Calculated properties

Q: What does r²SCAN+rVV10 give for the neutral $\mathrm{V_{Se}}$ defect (next to 2 Ba, 1 Ca and 3 Sr) in BaSr$_{2}$CaSe$_{4}$ (space group P2/m) (32-atom cell)?
A: The M$_{tot}$ per cell is 0.000 μB and the largest local magnetic moment (spin contribution) is 0.054 μB.

Task: estimate the GGA-PBEsol result for a neutral In vacancy in Cs2InF5 (space group P4/mmm) (32-atom cell).
Answer: M$_{tot}$ per cell 3 μB and largest local magnetic moment (spin contribution) 0.514 μB

Task: estimate the GGA-PBEsol result for the $\mathrm{Pt_{V}}$ defect in tetragonal zircon BVO (space group I4$_{1}$/amd) (1 in 6).
Answer: M$_{tot}$ per cell 1 μB and largest local magnetic moment (spin contribution) 0.269 μB

Task: estimate the HSE result for the neutral $\mathrm{V_{In}}$ defect in YSc$_{2}$InN$_{4}$ (space group Cmmm) (32-atom cell).
Answer: M$_{tot}$ per cell 3 μB

Task: estimate the HSE result for the $\mathrm{Mn_{Cu}}$ defect (site 2 of 2) in Y$_{2}$Cu$_{2}$Te (space group P-6m2) (12.5% Mn) (remark: doubtful).
Answer: M$_{tot}$ per cell 5.762 μB

Task: estimate the LDA+SOC result for a neutral Sr vacancy (site 1 of 2) in Sr8AuP5 (space group I-4) (28-atom cell).
Answer: M$_{tot}$ per cell 0.085 μB and largest local magnetic moment (spin contribution) 0.008 μB

Task: estimate the rVV10 result for N substituting for O (2-fold site) in CuSO3 (space group C2/m) (1 in 18).
Answer: M$_{tot}$ per cell 1 μB and largest local magnetic moment (spin contribution) 0.511 μB

Task: estimate the HLE16 result for N substituting for O (site 3 of 6) in CuI2O6 (space group P21) (1 in 24) (remark: doubtful: the moment doesn't fit the electron count, so bands are partly filled on this k-mesh).
Answer: M$_{tot}$ per cell 2.012 μB and largest local magnetic moment (spin contribution) 1.031 μB

Task: estimate the GGA-PBEsol result for Zr substituting for Ac in AcScO3 (space group Imma) (1 in 8).
Answer: M$_{tot}$ per cell 1 μB

Task: estimate the LDA result for Si substituting for O in rock-salt CaO (space group Fm-3m) (1 in 16).
Answer: M$_{tot}$ per cell 1.998 μB and largest local magnetic moment (spin contribution) 0.474 μB

Q: What does GGA-PBEsol give for V_Te (q = 0) (site 1 of 2) in Ba2CuTeO6 (space group C2/m) (periodic cell with 40 atoms)?
A: The M$_{tot}$ per cell is 2 μB and the largest local magnetic moment (spin contribution) is 0.400 μB.

Q: What does r²SCAN give for the neutral $\mathrm{V_{Al}}$ defect in MnAu$_{4}$Al$_{2}$ (space group I4/mmm) (28-atom cell) (remark: doubtful)?
A: The M$_{tot}$ per cell is 0.242 μB.